CoGaMgNi (F-43m, #216) was studied in r²SCAN, where its ωp equals 4.50 eV, its Fermi velocity vF (rms) equals 5.75 ×10⁵ m/s and its product of resistivity and mean free path equals 14.4 ×10⁻¹⁶ Ω m².
amorphous Sn61Zn20Hf19 oxide was studied in r2SCAN+rVV10 (remark: a learned potential made the glass), where its ρ equals 7.06 g cm⁻³.
Within PET-OMat-S (machine-learned potential), CaCoPtO6 (P312) is found to have a frequency of the lowest Γ-point optical mode (negative values denote imaginary frequencies) of 171.8 cm-1.
Within r2SCAN+U, CrNO5Ta2 (Pc, #7) is found to have a volume of 11.3 Å³ per atom.